r2SCAN+D3(BJ) predicts that a 2D sheet of rhombohedral S₆SnTiZr [R3, no. 146] (layer count 2) (remark: doubtful: the cells may differ in a second way, such as a distortion that only some of them made, so their differences needn't come from the stated change) has a cleavage energy Ecl of 0.34 J/m^2. r2SCAN predicts that trigonal As₂CaCu₂Sr [P3̄m1, no. 164] has an elastic tensor component C11 of 166 GPa, an elastic tensor component C12 of 42.0 GPa, an elastic tensor component C13 of 30.4 GPa, an elastic tensor component C33 of 93.8 GPa, an elastic tensor component C44 of 39.5 GPa and an elastic tensor component C14 of 4.2 GPa.